DFT results

PtSe2O8 (space group C2/m) | r²SCAN+rVV10 | volume of the unit cell: 324.6 Å³ | number of atoms in the cell: 22
DyAgGe (space group P-62m) | r²SCAN | volume of the unit cell: 184.2 Å³ | number of atoms in the cell: 9
ZrMoO5 (space group I4mm) | SevenNet-l3i5 (machine-learned potential) | volume of the unit cell (14 atoms): 283.4 Å³
InWN3 (space group Cmme) | r²SCAN | volume of the unit cell (Z = 4): 391.2 Å³ | volume per atom: 19.56 Å³
Ni3N2 (space group R-3c) | PET-OMat-S (machine-learned potential) | volume of the unit cell (hexagonal axes): 282.4 Å³ | number of formula units Z: 6
Y2TiMoCSi2 (space group Cm) | GGA-PBEsol | volume of the unit cell: 243.2 Å³ | number of atoms in the cell: 14 | volume per atom: 17.37 Å³
GaAlP2 (space group Cm) | SevenNet-l3i5 (machine-learned potential) | volume of the unit cell: 498.9 Å³ | number of atoms in the cell: 24 | volume per atom: 20.79 Å³
CO2 (space group Fm-3m) | LDA | volume of the unit cell: 83.99 Å³ | number of formula units Z: 4
AlZr3Si2S3 (space group Pmmn) | r²SCAN | volume of the unit cell: 314.3 Å³ | number of atoms in the cell: 18
MnP-type NiSi | GFN1-xTB (tight binding) (remark: doubtful: it relaxed to a cell whose proportions differ from the given one's by over 8%) | volume of the unit cell (Z = 4): 111.2 Å³ | volume per atom: 13.91 Å³
RuCuGa4 (space group Pmmm) | LDA | volume of the unit cell (6 atoms): 89.49 Å³
Ca2ZnO3 (space group P-3m1) | LDA | volume of the unit cell (6 atoms): 70.11 Å³
GdZrBi4 (space group Pnnm) | PBE+U | volume of the unit cell (Z = 4): 716.2 Å³
K2OsI5Br (space group I4mm) | GGA-PBE | volume of the unit cell (Z = 2): 714.6 Å³
Sn2Mn3S3Se2 (space group R3m) | GGA-PBEsol | volume of the unit cell (hexagonal axes): 757.5 Å³ | number of atoms in the cell: 30
YCu3Al2 (space group P6/mmm) | optB88-vdW | volume of the unit cell: 97.62 Å³ | number of atoms in the cell: 6